DFT results

Calculations on Ca on Y's site in rock-salt YN (space group Fm-3m) with r²SCAN with HSE06 band edges yield a transition level above valence band (0/-1) of 0.00 eV and a transition level below conduction band (0/-1) of 1.10 eV.

With PBEsol, we obtain for Hf6NO (space group R-3) a volume of 17 Å³ per atom.